Crystal  Space group  Method  Remark  Magnetic moment [μB per atom]  expt.
hexagonal HfAs  P6$_{3}$/mmc  r2SCAN+rVV10  -  0.00  -
tetragonal ordered Mg$_{0.5}$Zn$_{0.5}$Pt  P4/mmm  DFT-r2SCAN  -  0.00  -
trigonal YCaGeBr  P3m1  DFT-r2SCAN  -  0.00  -
cubic PdFe$_{3}$B  Pm-3m  DFT-r2SCAN  -  1.73  PdFe3B (amorphous): saturation moment per atom = 1.42 μB (4.2 K, total moment divided by Fe atoms, vibrating sample magnetometer)
tetragonal Cu$_{8}$Li$_{3}$Se$_{8}$  P4/mmm  r2SCAN+rVV10  -  0.00  -
rhombohedral CuYS$_{2}$  R3m  DFT-r2SCAN  -  0.00  -
tetragonal MnCuO$_{2}$  P4$_{2}$/mmc  r2SCAN+U  -  1.00  -
TbNi2Al5  Immm  DFT-r2SCAN  4f moments left out  0.00  -
cubic ReMgSc$_{2}$  Fm-3m  DFT-r2SCAN  -  0.00  -
Ag2TeI6  Cc  DFT-r2SCAN  -  0.00  -
monoclinic ordered SrGeSe$_{0.5}$S$_{1.5}$  Cc  DFT-r2SCAN  -  0.00  -
LiPd2Sn  Fm-3m  DFT-PBE  -  0.00  -